{"compound": "Hf2ZrSe6", "space_group": "C2/m", "method": "vdW-DF-C09", "unit cell volume [Å³]": 440.5, "number of atoms in the cell": 18, "volume per atom [Å³]": 24.47}
{"compound": "Ag2MgSe4Ti", "space_group": "I-4, #82", "method": "DFT (LDA)", "cell volume V [Å³]": 395.6, "number of atoms in the cell": 16}
{"compound": "CuHf2Pd3", "space_group": "P4mm, #99", "method": "DFT (r2SCAN)", "volume of the conventional unit cell [Å³]": 98.28, "number of atoms in the cell": 6}
{"compound": "AlCu", "space_group": "P4/mmm", "method": "PBE+D3", "conventional cell volume (2 atoms) [Å³]": 25.75, "volume per atom [Å³]": 12.87}
{"compound": "AsO5V", "space_group": "P212121, #19", "method": "r²SCAN+U", "conventional cell volume (28 atoms) [Å³]": 362.6}
{"compound": "GeLi2PbSe4", "space_group": "I-42m, #121", "method": "PET-OMat-S (machine-learned potential)", "conventional cell volume [Å³]": 393.2, "number of formula units Z": 2, "volume per atom [Å³]": 24.58}
{"compound": "MoNi2Pt6", "space_group": "C2/m, #12", "method": "DFT (r2SCAN)", "cell volume (18 atoms) [Å³]": 256.5}
{"compound": "LaNa2O6Ru", "space_group": "Fm-3m, #225", "method": "MACE-MPA-0 (machine-learned potential)", "conventional cell volume [Å³]": 610.0, "number of formula units Z": 4}
{"compound": "AgC8CuN6", "space_group": "Cm, #8", "method": "rev-vdW-DF2", "volume of the unit cell (Z = 2) [Å³]": 467.7, "volume per atom [Å³]": 14.62}
{"compound": "AlB2BiO6", "space_group": "R-3, #148", "method": "DFT (r2SCAN)", "conventional cell volume (hexagonal axes) [Å³]": 305.4, "number of formula units Z": 3}
{"compound": "Sm2(CN2)3", "space_group": "C2/m", "method": "optB86b-vdW", "volume of the unit cell [Å³]": 296.8, "number of formula units Z": 2}
{"compound": "AgAuC4F12O12S4", "space_group": "C2/c, #15", "method": "r²SCAN+rVV10", "conventional cell volume [Å³]": 1750, "number of formula units Z": 4}
{"compound": "Zr2Pb", "space_group": "P63/mmc", "method": "DFT (r2SCAN)", "unit cell volume [Å³]": 137.2, "number of formula units Z": 2}
{"compound": "AgIn", "space_group": "Amm2, #38", "method": "SevenNet-l3i5 (machine-learned potential)", "unit cell volume [Å³]": 275.0, "number of formula units Z": 6, "volume per atom [Å³]": 22.91}
{"compound": "Au6Co3Ge5", "space_group": "P-31m, #162", "method": "DFT (r2SCAN)", "cell volume [Å³]": 227.9, "number of formula units Z": 1}
{"compound": "Br3I3NbTl", "space_group": "R3, #146", "method": "vdW-DF-cx", "volume of the conventional unit cell (hexagonal axes, 24 atoms) [Å³]": 875.3}
{"compound": "Hg7Se3Te5Zn", "space_group": "R3m, #160", "method": "Stillinger-Weber (force field)", "unit cell volume (hexagonal axes) [Å³]": 1481, "number of formula units Z": 3, "volume per atom [Å³]": 30.85}
{"compound": "C8GeSi7", "space_group": "P3m1, #156", "method": "DFT-PBEsol", "unit-cell volume [Å³]": 168.6, "number of formula units Z": 1, "volume per atom [Å³]": 10.54}
{"compound": "Ba5La2SrZn8", "space_group": "I4/mmm, #139", "method": "DFT (r2SCAN)", "volume of the unit cell [Å³]": 998.9, "number of atoms in the cell": 32}
{"compound": "Ni2STe", "space_group": "R3m, #160", "method": "PBE+D3(BJ)", "unit cell volume (hexagonal axes) [Å³]": 198.9, "number of formula units Z": 3}
{"compound": "rock-salt SeSr", "space_group": "Fm-3m, #225", "method": "DFT (LDA)", "cell volume V [Å³]": 230.8, "number of atoms in the cell": 8}
{"compound": "YbPdAs", "space_group": "P63/mmc", "method": "DFT (r2SCAN)", "unit cell volume [Å³]": 122.0, "number of atoms in the cell": 6}
{"compound": "MgO6Zn5", "space_group": "Cm, #8", "method": "DFT-PBE", "volume of the conventional unit cell (Z = 2) [Å³]": 296.8}
{"compound": "Ge5Rh3Sc2", "space_group": "Cmc21, #36", "method": "DFT (r2SCAN)", "unit cell volume (Z = 4) [Å³]": 657.6}